DFT results

formula  symmetry  theory  result
tetragonal HgMgCl$_{4}$  P-4m2, tetragonal  r2SCAN+D4  unit cell volume 160.9 Å³; number of formula units Z 1
trigonal ordered ZnS$_{0.5}$Se$_{0.5}$  P3m1, trigonal  r2SCAN  unit cell volume (4 atoms) 84.48 Å³; volume per atom 21.12 Å³
rhombohedral FeLaO$_{3}$  -  PBE+U  unit cell volume (hexagonal axes) 373.8 Å³; number of atoms in the cell 30
Co2RuPdCu3  Fmm2  PBEsol  unit cell volume 332.6 Å³; number of formula units Z 4
monoclinic Sn$_{3}$AuNi$_{3}$  Cm, monoclinic  MACE-MPA-0 (machine-learned potential)  unit cell volume (Z = 2) 246.6 Å³
orthorhombic TiSrO$_{3}$  Ima2, orthorhombic  r2SCAN  unit cell volume (Z = 4) 239.0 Å³
TiW2MoS8  P3m1  optB88-vdW  unit cell volume 224.1 Å³; number of atoms in the cell 12
LiSbO2  P21/m  PBEsol  unit cell volume (Z = 2) 114.9 Å³
hexagonal Sn$_{2}$Cu$_{4}$Sc$_{3}$  P-62m, hexagonal  r2SCAN  unit cell volume 160.3 Å³; number of atoms in the cell 9
hexagonal V$_{6}$Ba$_{10}$O$_{25}$  P-6, hexagonal  r2SCAN  unit cell volume (41 atoms) 749.5 Å³
rhombohedral Al$_{2}$ScYO$_{6}$  R3, rhombohedral  r2SCAN+rVV10  unit cell volume (hexagonal axes, Z = 3) 315.1 Å³; volume per atom 10.50 Å³
zinc blende GaAs  F-43m, cubic  PBEsol  unit cell volume (Z = 4) 181.2 Å³
orthorhombic ZnMgO$_{2}$  Pmc2$_{1}$, orthorhombic  PBEsol  unit cell volume 94.84 Å³; number of formula units Z 2
hexagonal close-packed Ru  -  PBEsol, at 300 K with vibrations, on the crystal relaxed again in that  unit cell volume (2 atoms) 26.80 Å³
hexagonal Al$_{2}$CuInO$_{4}$  P-6m2, hexagonal  PBE+U  unit cell volume 89.38 Å³; number of formula units Z 1; volume per atom 11.17 Å³
tetragonal GaAgGe$_{5}$  P4/mmm, tetragonal  HISS+SOC  unit cell volume (7 atoms) 135.5 Å³